Formula	Space group	Functional	Remark	Result
C10H16Cl4CoN6O2	C2/c, monoclinic	r2SCAN+rVV10	-	electrons per atom (filled shells, Co 3d) 7.3; band centre from the valence band top (filled shells, Co 3d) -2.12 eV; electrons per atom (filled shells, C 2p) 2.4; band centre from the valence band top (filled shells, C 2p) -6.54 eV; electrons per atom (filled shells, O 2p) 4.6; band centre from the valence band top (filled shells, O 2p) -4.43 eV
Sr3Ga2O5Cl2	P2_12_12_1, orthorhombic	r2SCAN	-	mean Bader charge (Sr) 1.64 e; mean Bader charge (Ga) 1.90 e; mean Bader charge (O) -1.41 e; mean Bader charge (Cl) -0.84 e
Hf2Ni2AlBi	I-42d, tetragonal	r2SCAN	-	gap slope with pressure 7.6 meV/GPa; theoretical gap slope with log volume -0.98 eV; theoretical least direct gap slope with log volume -0.98 eV; hydrostatic bulk modulus 130 GPa
Rb2KIrCl6	P-3m1, trigonal	r2SCAN with spin–orbit coupling	-	r2SCAN gap with the coupling 2.21 eV
Y2FeIrO7	Imma	r2SCAN+U	-	elastic constant (C11) 316 GPa; elastic constant (C12) 124 GPa; elastic constant (C13) 125 GPa; elastic constant (C22) 328 GPa; elastic constant (C23) 121 GPa; elastic constant (C33) 331 GPa
V2RhPd2	I4/mmm, tetragonal	r2SCAN	-	electrons per atom (filled shells, V 3d) 3.8; band centre from the Fermi level (filled shells, V 3d) -1.83 eV; electrons per atom (filled shells, Rh 4d) 8.2; band centre from the Fermi level (filled shells, Rh 4d) -3.29 eV; electrons per atom (filled shells, Pd 4d) 9.3; band centre from the Fermi level (filled shells, Pd 4d) -3.26 eV
Rb3Bi2USe6	C2/m	r2SCAN+rVV10	-	mean electron mass 0.69 electron masses
HP-Bi2O3(11-20) slab	-	r2SCAN+rVV10	-	surface energy 0.70 J/m²
luzonite Ga3AlAs4	-	r2SCAN with spin–orbit coupling	-	undoped Seebeck coefficient with scattering by density of states (600 K) -967 μV/K; undoped Seebeck coefficient with scattering by density of states (900 K) -632 μV/K
Y4NS3	I4/mmm, tetragonal	r2SCAN	-	absorption of a small sphere in water (400 to 700 nm) 48 μm²/μm³; absorption of a small sphere in water (700 to 1350 nm) 5.0 μm²/μm³
Li3LuO3	P2_1/m, monoclinic	DD-r2SCANH with spin-orbit coupling	-	excess of the least direct gap over the band gap by DD-r2SCANH 0.00 eV
Ta2V2Cr7FeMo4	I-42m	HLE17	doubtful	theoretical band gap 0.00 eV
Ba3SrPd8	R3m	r2SCAN	-	shear modulus 28.5 GPa; Young's modulus 76.7 GPa; Poisson ratio 0.35; density 8.84 g/cm³; hydrostatic bulk modulus 83.2 GPa; universal anisotropy index 0.44
TiMoRh3Co3	P-4m2, tetragonal	SevenNet-0 (machine-learned potential)	-	lowest optical phonon at the zone centre (negative if imaginary) 87.84 cm⁻¹
C10Br8	P2_1/c, monoclinic	rVV10	without LO-TO splitting	top optical phonon 1484 cm⁻¹
Al2(SeO4)3	R-3	r2SCAN	-	volume 13.1 Å³ per atom